Computed values

EuSbO2I (Cmcm)
functional: r2SCAN+U
average spin moment m<sub>s</sub> per Eu site including the moments it induces: 6.98 Bohr magnetons

InLi<sub>2</sub>Cl<sub>3</sub> (P-4m2), at 4 GPa
functional: DFT-PBEsol
softest optical mode frequency at q = 0 (negative if unstable): 40.61 cm⁻¹
orientationally averaged electronic relative permittivity ε<sub>r</sub>,∞: 4.082
directionally averaged long-wavelength refractive index: 2.020
optical anisotropy Δn (n<sub>e</sub> − n<sub>o</sub>): -0.190

IrRh<sub>2</sub>LaB (P4/mmm)
functional: DFT-r2SCAN
magnetization M: 0.09 μ_B/atom

Hg2V3Cl8 (C2/m)
functional: r2SCAN+U+rVV10
formation energy: -1.22 eV per atom

alpha-Zn3P2 (P42/nmc), -2.4% uniaxial strain along [001]
functional: DFT-r2SCAN
orientationally averaged effective hole mass (harmonic average): 0.240 m0
energy difference ΔE with respect to the unstrained lattice: 2.709 meV atom⁻¹
applied uniaxial stress (σ > 0 for tension): -1.866 GPa

Al<sub>5</sub>Mn<sub>2</sub>Sc(100) surface (I4/mmm), 7.8 Å thin film
functional: DFT-PBEsol
workfunction: 4.34 eV

Zn<sub>4</sub>Sr<sub>3</sub>Ge<sub>4</sub>(010) surface (Immm), terminated by Zn4Sr3Ge4 over Zn4Sr3Ge4
functional: DFT-r2SCAN
surface energy σ: 0.94 J/m^2

CuAg<sub>2</sub>Mo<sub>2</sub> (I4mm), +1.6% [001] uniaxial strain
functional: EAM (force field)
remark: doubtful: it relaxed to a cell whose proportions differ from the given one's by over 8%
average volume per atom: 16.5 Å3/atom

YSc2MgIn4 (R-3m)
functional: DFT-r2SCAN
worst-axis ρ<sub>0λ</sub>: 18.0 ×10⁻¹⁶ Ω m²

Cs3CaMg2Cl9 (P-3m1)
functional: DFT-HSE06
calculated E<sub>g</sub> (direct): 6.51 eV
bandgap calculated with spin–orbit coupling (SOC): 6.35 eV

Ba6Rh2IBr3 (C2/m)
functional: r2SCAN+rVV10
Fermi-level density of states: 0.56 per eV per atom

BaRh<sub>2</sub>P<sub>4</sub>O<sub>14</sub> (P-1)
functional: GW (G0W0@r2SCAN)
calculated E<sub>g</sub> (direct): 4.32 eV
quasiparticle renormalization factor Z at the VBM: 0.75
quasiparticle weight at the conduction band minimum: 0.76
bandgap calculated with spin–orbit coupling (SOC): 4.26 eV
calculated lowest direct bandgap including spin-orbit interaction: 4.31 eV

SnHgCu<sub>2</sub>Te<sub>2</sub>S<sub>2</sub> (C2)
functional: r2SCAN with spin–orbit coupling
remark: The undoped crystal's own electrons and holes change the coefficient by 10 μV/K or more up to 10¹⁹ per cm³ at 300 K, up to 10²⁰ at 600 K and up to 10²⁰ at 900 K, and the second set's often at heavier doping and lower temperature too. Those values, of which some even have their sign reversed, hang on the gap, and on giving electrons and holes the same relaxation time. r2SCAN usually makes a gap too narrow. HSE06 gives these bands a gap of 0.51 eV
Seebeck coefficient S (undoped, DOS scattering, 300 K): -87 uV/K
Seebeck coefficient S (undoped, DOS scattering, 600 K): -48 uV/K
Seebeck coefficient S (undoped, DOS scattering, 900 K): -45 uV/K

strontium magnesium fluoride (Cmc2<sub>1</sub>), V<sub>F</sub> defect, 4a (0, 0.47, 0.39), allowed μ<sub>i</sub> giving the lowest defect ΔH<sub>f</sub>
functional: r2SCAN with HSE06 band edges
formation energy (E<sub>F</sub> = E<sub>g</sub>/2): -1.81 eV

TiMnCa<sub>2</sub>O<sub>6</sub> (P2<sub>1</sub>/c)
functional: r2SCAN+U and HSE06
frequency of the highest polar LO mode: 801 cm⁻¹

AgNb2F12 (P-1)
functional: r2SCAN+rVV10
upper limit of the phonon spectrum: 750 cm⁻¹
highest long-wavelength LO phonon frequency ω<sub>LO</sub>: 750 cm⁻¹
mean phonon frequency: 287 cm⁻¹
θ<sub>D</sub> (from mean phonon frequency): 550 K
largest frequency gap in the phonon band structure: 39 cm⁻¹
energy of zero-point lattice vibrations: 53.4 meV atom⁻¹